Simulation summary

## Zn3Ga3SbAs2S3 (Cm, monoclinic)
r²SCAN results
mean distance from As to its 4 nearest neighbours: 2.417 Å
mean distance from Sb to its 4 nearest neighbours: 2.567 Å